Simulation summary

Compound	Symmetry	Theory	Remark	Magnetic moment [μB per formula unit]
Ti5Pt2B8	P-3m1, no. 164	r²SCAN	-	0.00
TaTiFe	Imma, no. 74	r²SCAN	another spin order may be lower	1.07
MnCd2S3	I-4m2, no. 119	PBEsol	-	0.00
Hg(SCN)Cl	Pnma, no. 62	r²SCAN+rVV10	-	0.00